| Compound | Symmetry | System | Functional | Remark | Result |
|---|---|---|---|---|---|
| PdTeO4 | C2/c, No. 15 | - | r2SCAN | - | energy above the ground-state hull 165 meV/atom; cohesive energy of the solid 3.61 eV per atom; density 5.04 g/cm³; formation enthalpy with spin-orbit coupling -0.641 eV per atom |
| Cu2CdSiSe4 | I-42m, No. 121 | - | r2SCAN | signs depend on the cell's orientation | Pockels coefficient r41 2.68 pm/V; Pockels coefficient r63 2.50 pm/V |
| ZrWSi | Pnma, No. 62 | - | r2SCAN | - | silicon electric field gradient (Vzz) -1.17 ×10²¹ V/m²; silicon electric field gradient (EFG) asymmetry parameter 0.27 |
| Ba5InGa5 | P-6m2, No. 187 | - | r2SCAN | - | mean atoms-in-molecules (AIM) charge on Ba 1.07 e; mean atoms-in-molecules (AIM) charge on In -2.17 e; mean atoms-in-molecules (AIM) charge on Ga -0.64 e |
| LaP5 | P2_1/m, No. 11 | - | r2SCAN | - | RMS atomic displacement (La, a axis, 298 K) 0.087 Å; √⟨u_b²⟩ of La at 298 K 0.089 Å; u_rms,∥c(La, 298 K) 0.119 Å; RMS atomic displacement (P, a axis, 298 K) 0.100 Å; √⟨u_b²⟩ of P at 298 K 0.094 Å; u_rms,∥c(P, 298 K) 0.109 Å |
| La12InSi5 | Immm, No. 71 | - | r2SCAN | - | DOS at the Fermi level 0.81 per eV per atom |
| BaPdSnGe2 | I4mm, No. 107 | - | r2SCAN | - | magnitude of CQ(Pd) 10.3 MHz; frequency of the uppermost Pd NQR line 3.10 MHz; tin electric field gradient (Vzz) -6.66 ×10²¹ V/m²; tin electric field gradient (EFG) asymmetry parameter 0.00; germanium electric field gradient (Vzz) 9.68 ×10²¹ V/m²; germanium electric field gradient (EFG) asymmetry parameter 0.32 |
| CaHfGeO5 | C2/c, No. 15 | - | r2SCAN | - | atomic volume 13.3 Å^3/atom |
| Hf3O3N2 | Cm, No. 8 | interstitial N (N_i), in the growth that favours it most | r2SCAN with HSE06 band edges | further charges may be stable | formation energy (charge +5, Fermi level at VBM) -2.97 eV; formation energy (charge +4, Fermi level at VBM) -2.00 eV; formation energy (charge +3, Fermi level at VBM) -1.25 eV; formation energy (charge +2, Fermi level at VBM) 0.12 eV; formation energy (charge +1, Fermi level at VBM) 1.06 eV; formation energy (charge 0, Fermi level at VBM) 2.55 eV |
| Sc6As2Te3S | C2/m, No. 12 | - | r2SCAN | - | worst-axis resistivity scaling figure of merit ρ0 × λ 56.3 ×10⁻¹⁶ Ω m² |
| Mg3MoN4 | Pmn21 | holes | HSE06+SOC | - | S (300 K, doping 1e+18 cm⁻³) 682 uV/K; S (300 K, doping 1e+19 cm⁻³) 485 uV/K; S (300 K, doping 1e+20 cm⁻³) 292 uV/K; S (300 K, doping 1e+21 cm⁻³) 132 uV/K |
| Mn2Fe2Co | R-3m, No. 166 | - | MEAM (force field) | - | atomic volume 11.9 Å^3/atom |
| InSbSSe2 | P3m1, No. 156 | - | rVV10 | - | lowest zone-center optical phonon frequency (negative if imaginary) 36.01 cm^-1 |
| LaPd2In3 | P6/mmm, No. 191 | - | r2SCAN | - | ΔHf -0.70 eV per atom |
| In4As2PSb | I-4 | +2% biaxial strain in the (001) plane | r2SCAN | - | lattice parameter a 6.294 Å; cell parameter along the c axis 12.06 Å; density 5.298 g/cm³; mean nearest-neighbour distance 2.648 Å; shortest bond length from In to its first coordination sphere 2.607 Å; distance from In to its farthest first-shell neighbor 2.809 Å |
| Sc3ZrB8 | P6/mmm, No. 191 | - | r2SCAN | - | interband part of Im ε(ω) at a photon energy of 3 eV 13; interband part of Im ε(ω) at a photon energy of 5 eV 7.7 |
| Y2TiPt3Si4 | P-4m2 | - | r2SCAN | - | mean Y Bader volume 15.1 Å³; mean Ti Bader volume 10.9 Å³; mean Pt Bader volume 25.5 Å³; mean Si Bader volume 14.2 Å³ |
| olivine LiInGeO4 | - | - | r2SCAN | - | stiffness coefficient c11 184 GPa; stiffness coefficient c12 67.0 GPa; stiffness coefficient c13 60.6 GPa; stiffness coefficient c22 186 GPa; stiffness coefficient c23 51.3 GPa; stiffness coefficient c33 204 GPa |
| ScPd3Zn2 | Cmmm, No. 65 | - | r2SCAN | - | ωp 4.23 eV; rms electron group velocity at EF 6.30 ×10⁵ m/s; ρ·λ 18.6 ×10⁻¹⁶ Ω m²; lowest plasma frequency ωp 2.73 eV; largest principal value of ωp 5.77 eV; resistivity–mean free path product along the best axis 10.5 ×10⁻¹⁶ Ω m² |
| Y4SiAs2Se | I-4m2 | - | r2SCAN | - | compression modulus 78 GPa |
| Li3Ag4Zn2 | P-3m1, No. 164 | - | r2SCAN | - | per-atom electron population of the occupied Ag(4d) states 9.9; normalized first moment of the occupied Ag 4d projected density of states about EF -5.03 eV; per-atom electron population of the occupied Zn(3d) states 10; normalized first moment of the occupied Zn 3d projected density of states about EF -7.50 eV |
| K3ZnNi2F9 | P-3m1, No. 164 | - | r2SCAN+U | - | electron density-of-states effective mass 7.3 m_0; effective density of states in the conduction band at 300 K 4.9e+20 cm⁻³; energy separation to the next conduction band of the same spin 0.10 eV; hole effective mass mp* 10 m_0; valence-band density-of-states effective mass 21 m_0; effective valence band density of states (300 K) 2.5e+21 cm⁻³ |
| KMoO2F3 | Imma, No. 74 | - | r2SCAN shifted to the HSE06 gap | - | photon energy at which the direct absorption coefficient reaches 1 μm⁻¹ 5.48 eV; computed blueshift of the absorption onset from the bandgap 0.33 eV; photon energy at which the direct absorption coefficient reaches 10 μm⁻¹ 5.55 eV; α_dir(589 nm) 0.00 per μm; theoretical maximum power conversion efficiency of a 0.5 μm thick solar cell from direct absorption 0.0 % |
| Se0.79As0.11Sb0.1 glass | - | - | r2SCAN+rVV10 | - | density 4.533 g/cm³; mean bond distance 2.459 Å |
| Y5Si3 | P6_3/mcm, No. 193 | - | r2SCAN | - | ΔHf -0.78 eV per atom |
| Tm3Ni13B2 | P6/mmm, No. 191 | - | r2SCAN | - | max. spin moment in a sphere (excl. 4f moments) 0.50 μB |
| Ba3AsBr3 | Pm-3m, No. 221 | - | LDA | - | atomic volume 38.3 Å^3/atom |
| SrAl2S4 | Fddd, No. 70 | (011) facet, S-terminated, with 2 S and S beneath | r2SCAN | - | average surface energy 0.49 J/m2; energy of occupied surface states above the valence band maximum 0.85 eV; average isotropic surface stress (positive = tensile) 0.7 N/m |
| Ba3SrCu2 | C2/m | - | r2SCAN+rVV10 | - | shortest Cu–Cu bond length 2.46 Å; minimum strontium–copper bond distance d_min 3.13 Å; minimum barium–copper bond distance d_min 3.17 Å |
| Y2Ti2O7 | C2/m, No. 12 | (110) facet, O-terminated, with O and Y beneath | r2SCAN | - | computed energy gap at the surface 4.07 eV |
| InIrSe3 | R-3 | electrons | r2SCAN+SOC | The undoped crystal's own electrons and holes change the coefficient by 10 μV/K or more up to 10¹⁹ per cm³ at 600 K and up to 10¹⁹ at 900 K, and the second set's often at heavier doping and lower temperature too. Those values hang on the gap, and on giving electrons and holes the same relaxation time. r2SCAN usually makes a gap too narrow. HSE06 gives these bands a gap of 0.73 eV | largest ratio of power factor to scattering time at 300 K with a thermopower of at least 100 μV/K in magnitude 1.3 ×10¹⁰ W/(m K² s); largest ratio of power factor to scattering time at 600 K with a thermopower of at least 100 μV/K in magnitude 20 ×10¹⁰ W/(m K² s) |
| silicon aluminum oxynitride glass (Si0.62Al0.38O0.525N0.857) | - | - | r2SCAN+rVV10 | a learned potential made the glass | density 2.97 g/cm³ |